First-principles data

| crystal | space group | functional | remark | theoretical E_g [eV] | lab value |
|---|---|---|---|---|---|
| LiO2Tb | Pnma | HSE06 hybrid DFT | 4f levels left out | 6.23 | - |
| guanajuatite (bismuth triselenide) | - | r2SCAN meta-GGA | - | 1.27 | Bi2Se3 (R-3m): band gap 0.3 eV (298 K) |